Simulation summary

[DFT-r2SCAN] double perovskite Ba2HoRuO6: conventional cell volume = 578.4 Å³, number of formula units Z = 4
[PET-OMAD-S+D3(BJ) (machine-learned potential)] ordered InP0.2As0.8 in #119: conventional cell volume (20 atoms) = 536.3 Å³